When Rb3VO4 [Cc] is calculated with r²SCAN, the calculated density is 3.83 g/cm3, the energy above the convex hull of competing phases is 38 meV/atom and the cohesive energy per atom is 4.60 eV/atom.